Ca3LaB3O9 in Ama2, orthorhombic
functional: r2SCAN meta-GGA
total magnetic moment per formula unit: 0.00 Bohr magnetons

TiRu2Ge in P6_3/mmc, hexagonal
functional: r2SCAN+rVV10
magnetic moment per formula unit: 0.00 μB

CaY2Ir2GeSi2 in Cmcm
functional: r2SCAN meta-GGA
total magnetic moment per formula unit: 0.00 Bohr magnetons

brucite-type zinc hydroxide
functional: r2SCAN+D4
total magnetic moment per formula unit: 0.00 μB